{"compound": "Li₃HgCd₂Sb₃", "space_group": "I-4m2, tetragonal", "system": "temperature: 600", "method": "self-consistent phonons (a learned potential corrected by r2SCAN, on DFT's structure as the potential relaxed it when warm)", "SCPH lattice vibrational free energy at 600 K (r2SCAN-corrected machine-learned force field) [meV atom⁻¹]": -197.9, "S_vib (600 K, SCPH, r2SCAN-corrected MLIP) [J/(mol K)]": 514.8, "minimum T with no imaginary phonon modes (SCPH + r²SCAN-corrected MLIP) [K]": 0.0, "degree of anharmonicity σ at 600 K from SCPH with a machine-learned potential corrected to r2SCAN, neglecting zero-point vibrations": 0.46}
{"compound": "wurtzite BeO", "space_group": "P6₃mc, hexagonal", "method": "DFT (PBEsol)", "entropy S at T = 298.15 K [J/(mol K)]": 14.212, "measured": "standard entropy 3.37 cal/(mol K) (bromellite, 298 K)"}
{"compound": "hexagonal Li3Sb", "space_group": "P63/mmc", "method": "PET-OMAD-S (machine-learned potential)", "entropy S at T = 298.15 K [J/(mol K)]": 110.12}
{"compound": "TlInS2", "space_group": "I-4m2", "method": "a learned potential, harmonic, at constant volume, on a structure that the potential relaxed and DFT didn't", "harmonic heat capacity at 298 K by a learned potential [J/(mol K)]": 93.6}
{"compound": "α-KHF₂", "method": "PET-OMAD-S (machine-learned potential)", "remark": "doubtful", "mean linear thermal expansivity at 300 K [10⁻⁶/K]": 43.90, "basal-plane linear expansion coefficient α⊥ at 300 K [10⁻⁶/K]": 43.68, "linear thermal expansion coefficient parallel to the c axis at 300 K [10⁻⁶/K]": 44.32, "Grüneisen coefficient at a temperature of 300 K": 1.665, "CP(T = 300 K) [J/(mol K)]": 74.96, "entropy S at T = 298.15 K [J/(mol K)]": 105.32, "measured": "heat capacity 76.82 J/(mol K) (tetragonal, 298 K), standard entropy 104.3 J/(mol K) (298 K)"}
{"compound": "Cd4Te3S", "space_group": "Cm", "method": "DFT (PBEsol)", "mean linear thermal expansivity at 300 K [10⁻⁶/K]": 3.627, "Grüneisen coefficient at a temperature of 300 K": 0.383, "CP(T = 300 K) [J/(mol K)]": 193.20, "entropy S at T = 298.15 K [J/(mol K)]": 363.44}
{"compound": "GaAl₂PN₂", "space_group": "Cm, monoclinic", "method": "PET-OMAD-S (machine-learned potential)", "lowest optical-branch frequency at the BZ center (negative for an imaginary mode) [cm-1]": 164.2, "mean linear thermal expansivity at 300 K [10⁻⁶/K]": 4.200, "Grüneisen coefficient at a temperature of 300 K": 0.749, "CP(T = 300 K) [J/(mol K)]": 110.70, "entropy S at T = 298.15 K [J/(mol K)]": 99.66}
{"compound": "NaNi3O6", "space_group": "C2/m", "method": "a learned potential, harmonic, on a structure that the potential relaxed and DFT didn't", "first phononic band gap edge ratio from a machine-learned interatomic potential (upper/lower, 1 when there is no gap)": 1.01, "ZPE (MLIP) [meV atom⁻¹]": 78.4, "MLIP vibrational entropy S_vib at 298 K [J/(mol K)]": 149}
{"compound": "dolomite-type SrSn(BO3)2", "space_group": "R-3", "method": "PET-OMAD, quasi-harmonic to first order, at constant pressure (on a structure that the potential relaxed and DFT didn't)", "Cp at 300 K (MLIP) [J/(mol K)]": 164}
{"compound": "Li₈Ca₃MgF₁₆", "space_group": "P4/nmm, tetragonal", "method": "r2SCAN, harmonic, at constant volume", "lattice specific heat at 298 K in the harmonic approximation (r2SCAN) [J/(mol K)]": 574}
{"compound": "BaHgO2", "space_group": "R-3m", "method": "DFT (PBEsol)", "entropy S at T = 298.15 K [J/(mol K)]": 140.28}
{"compound": "Ba₃Ge₂O₇", "space_group": "C2, monoclinic", "method": "PET-MAD, harmonic (on a structure that the potential relaxed and DFT didn't)", "first phononic band gap edge ratio from a machine-learned interatomic potential (upper/lower, 1 when there is no gap)": 1.04, "ZPE (MLIP) [meV atom⁻¹]": 55.2, "MLIP vibrational entropy S_vib at 298 K [J/(mol K)]": 329, "harmonic heat capacity at 298 K by a learned potential [J/(mol K)]": 242}